compound, space group, theory, result
NaCaNbO4, Cmcm, HSE06 hybrid DFT, theoretical Eg 5.7 eV
CaCo2Si4Y, Amm2, r2SCAN meta-GGA, imaginary dielectric function ε2 (interband only) at 0.5 eV 44; imaginary dielectric function ε2 (interband only) at 0.75 eV 32; imaginary dielectric function ε2 (interband only) at 1 eV 24; imaginary dielectric function ε2 (interband only) at 1.25 eV 18; imaginary dielectric function ε2 (interband only) at 1.5 eV 14; imaginary dielectric function ε2 (interband only) at 2 eV 11
VRh3 on N-terminated diamond(110), -, r2SCAN meta-GGA, interfacial energy γ 6.38 J/m^2
AsIn4NP2, Pmm2, DFT (PBEsol), transverse wave speed cT in a polycrystalline solid 2.417 km s⁻¹; Debye temperature ΘD from the average sound velocity 282.6 K